Simulation summary

antifluorite Na2Se
functional: r2SCAN meta-GGA
ρ: 2.66 g/cc
decomposition energy (negative if stable): -242 meV/atom
cohesive energy E_c: 2.83 eV/atom
measured: density 2.62 g/cm³ (298 K), cohesive energy 2.72 eV per atom (heats of formation)

Mn6Ir2N (manganese iridium nitride) (P4/mmm)
functional: r2SCAN meta-GGA
ρ: 10.35 g/cc
cohesive energy E_c: 4.71 eV/atom